At the r²SCAN level, F1 H1 S1 (P2$_{1}$) shows a unit cell volume (Z = 2) of 76.44 Å³.
According to rigid-ion Morse (force field), Ba1 Ca1 Ge2 Mg1 O8 Sr1 (P3m1) has a conventional cell volume of 196.1 Å³ and a number of atoms in the cell of 14.